Simulation summary

wurtzite InP in P6₃mc, No. 186 was studied in LDA, where its frequency of the lowest Γ-point optical mode (negative values denote imaginary frequencies) equals 50.95 1/cm.
Al2Ni3In in R-3m was studied in PET-OMat-S (machine-learned potential), where its frequency of the lowest Γ-point optical mode (negative values denote imaginary frequencies) equals -86.68 1/cm.